| formula | space group | theory | result |
|---|---|---|---|
| PaON | F-43m | r²SCAN shifted to the HSE06 gap | direct absorption onset at α = 10 μm⁻¹ 3.72 eV; coefficient of direct absorption for 589 nm light 0.00 per μm; ideal solar conversion efficiency of a 0.5 micron thick PV cell without phonon-assisted absorption 0.7 % |
| SrAgW2O8 | P-1 | r²SCAN shifted to the HSE06 gap | direct absorption onset at α = 10 μm⁻¹ 1.89 eV; ideal solar conversion efficiency of a 0.5 micron thick PV cell without phonon-assisted absorption 17.7 % |
| Ba2BiO4 | C2 | r²SCAN shifted to the HSE06 gap | direct absorption onset at α = 10 μm⁻¹ 1.43 eV; ideal solar conversion efficiency of a 0.5 micron thick PV cell without phonon-assisted absorption 11.5 % |
| CsRb3I4 | Pm-3m | r²SCAN+rVV10 shifted to the HSE06 gap | direct absorption onset at α = 10 μm⁻¹ 5.62 eV; coefficient of direct absorption for 589 nm light 0.00 per μm; ideal solar conversion efficiency of a 0.5 micron thick PV cell without phonon-assisted absorption 0.0 % |
| Cs3AcF7 | Cm | r²SCAN shifted to the HSE06 gap | direct absorption onset at α = 10 μm⁻¹ 1.96 eV; ideal solar conversion efficiency of a 0.5 micron thick PV cell without phonon-assisted absorption 23.3 % |
| double perovskite Ba2YSbO6 | - | r²SCAN shifted to the HSE06 gap | direct absorption onset at α = 10 μm⁻¹ 6.76 eV; coefficient of direct absorption for 589 nm light 0.00 per μm; ideal solar conversion efficiency of a 0.5 micron thick PV cell without phonon-assisted absorption 0.0 % |